DFT results

## Sn₃TeSeS in P2₁/m
r²SCAN+rVV10 results
elastic constant C46: -7.0 GPa

## La3Pt7B2 in R-3m
DFT-r2SCAN results
elastic constant C11: 269 GPa
elastic constant C12: 118 GPa
elastic constant C13: 120 GPa
elastic constant C33: 253 GPa
elastic constant C44: 52.4 GPa
elastic constant C14: 6.2 GPa

## ScTiCuZn in F4̄3m
DFT-r2SCAN results
elastic constant C11: 129 GPa
elastic constant C12: 89.6 GPa
elastic constant C44: 64.9 GPa

## SrPt₂GaSn in P2₁/m
DFT-r2SCAN results
remark: elastically unstable
elastic constant C44: 26.2 GPa
elastic constant C55: 24.5 GPa
elastic constant C66: -1.4 GPa
elastic constant C15: 7.7 GPa
elastic constant C25: -2.5 GPa
elastic constant C35: 4.3 GPa

## C₁₀H₈CoN₆O₄S₂ in P1̄
r²SCAN+rVV10 results
elastic constant C45: -0.3 GPa
elastic constant C46: 3.0 GPa
elastic constant C56: 0.4 GPa

## Ca₂CrPt₇P₃ in I4̄m2
DFT-r2SCAN results
elastic constant C11: 239 GPa
elastic constant C12: 122 GPa
elastic constant C13: 128 GPa
elastic constant C33: 251 GPa
elastic constant C44: 61.1 GPa
elastic constant C66: 51.6 GPa

## orthorhombic lanthanum borate
DFT-r2SCAN results
elastic constant C11: 131 GPa
elastic constant C12: 62.5 GPa
elastic constant C13: 91.3 GPa
elastic constant C22: 251 GPa
elastic constant C23: 91.0 GPa
elastic constant C33: 178 GPa

## Y₆PdSe₅ in C2/m
DFT-r2SCAN results
elastic constant C44: 56.2 GPa
elastic constant C55: 57.6 GPa
elastic constant C66: 43.9 GPa
elastic constant C15: -17.9 GPa
elastic constant C25: 19.5 GPa
elastic constant C35: 0.3 GPa

## Ti₆In₂Si in P6̄2m
DFT-r2SCAN results
elastic constant C11: 172 GPa
elastic constant C12: 77.8 GPa
elastic constant C13: 78.8 GPa
elastic constant C33: 136 GPa
elastic constant C44: 66.5 GPa

## ZnIn2S4 in I-42m
DFT-r2SCAN results
elastic constant C11: 55.8 GPa
elastic constant C12: 34.1 GPa
elastic constant C13: 30.4 GPa
elastic constant C33: 53.7 GPa
elastic constant C44: 30.0 GPa
elastic constant C66: 35.0 GPa

## IrGaAl2 in Cmcm
DFT-r2SCAN results
elastic constant C11: 140 GPa
elastic constant C12: 137 GPa
elastic constant C13: 104 GPa
elastic constant C22: 204 GPa
elastic constant C23: 68.4 GPa
elastic constant C33: 230 GPa

## LaYAuZn in P4mm
DFT-r2SCAN results
elastic constant C11: 101 GPa
elastic constant C12: 51.1 GPa
elastic constant C13: 52.3 GPa
elastic constant C33: 96.5 GPa
elastic constant C44: 27.3 GPa
elastic constant C66: 40.6 GPa